Calculated properties

- ThSi2 (P6/mmm): BEEF-vdW volume of the conventional unit cell (3 atoms) 61.14 Å³
- CoNiO2 (R-3m): MACE-MPA-0 (machine-learned potential) volume of the unit cell (hexagonal axes) 125.7 Å³, number of atoms in the cell 12